- rhombohedral Ba3Y4O9 (space group R32): r2SCAN unit cell volume (hexagonal axes, Z = 3) 818.9 Å³
- orthorhombic MoCu (space group Pmma): r2SCAN+SOC conventional cell volume 54.44 Å³, number of atoms in the cell 4
- rhombohedral ordered Sc0.25In0.5Ga0.25N (space group R3m): PBEsol volume of the unit cell (hexagonal axes) 273.1 Å³, number of atoms in the cell 24
- Hf4GaP (space group I422): SevenNet-0 (machine-learned potential) unit cell volume 226.2 Å³, number of formula units Z 2, volume per atom 18.85 Å³
- zavaritskite (bismuth oxide fluoride): r2SCAN+rVV10 conventional cell volume 85.74 Å³, number of formula units Z 2
- orthorhombic Ni2InSb (space group Pmn2_1): SevenNet-0 (machine-learned potential) volume of the unit cell (Z = 2) 132.5 Å³
- B2 nickel monoaluminide (space group Pm-3m): LDA volume of the unit cell 22.74 Å³, number of formula units Z 1, volume per atom 11.37 Å³
- tetragonal Sc4IrPd3 (space group P4/mmm): vdW-DF3-opt1 cell volume (8 atoms) 137.3 Å³
- LaZrF7 (space group P21): r2SCAN cell volume V 313.7 Å³, number of atoms in the cell 18
- orthorhombic ordered Cd0.75Hg0.25S0.25Te0.75 (space group Ima2): MACE-MPA-0 (machine-learned potential) conventional cell volume 1084 Å³, number of atoms in the cell 32, volume per atom 33.87 Å³
- rhombohedral Mg2SbN (space group R-3m): r2SCAN unit-cell volume (hexagonal axes) 200.2 Å³, number of formula units Z 3
- Co7Ag (space group Fmm2): MACE-MPA-0 (machine-learned potential) volume of the conventional unit cell 378.2 Å³, number of formula units Z 4